First-principles data

At the DFT (r2SCAN) level, Al in dilute solid solution in Cr3Sr2As2O2 (I4/mmm) (remark: it replaces Cr) shows an enthalpy of solution at saturation of 0.59 eV and a ΔV on adding the solute of -6.2 Å³ per solute atom.

According to DFT (r2SCAN), Si in dilute solid solution in Rh5NiMg2B2 (P4/mbm) (remark: it replaces Ni) has an enthalpy of solution at saturation of -0.48 eV and a ΔV on adding the solute of -0.1 Å³ per solute atom.

At the DFT (r2SCAN) level, Mn in dilute solid solution in gamma′-AlCu3 (remark: it replaces Al) shows an enthalpy of solution at saturation of 0.27 eV, a ΔV on adding the solute of 1.0 Å³ per solute atom and a solute magnetic moment of 3.9 μ_B.

At the DFT (r2SCAN) level, Hf in dilute solid solution in Cu3Au-type Pt3Cr (remark: it replaces Cr) shows an enthalpy of solution at saturation of 0.16 eV and a ΔV on adding the solute of 6.1 Å³ per solute atom.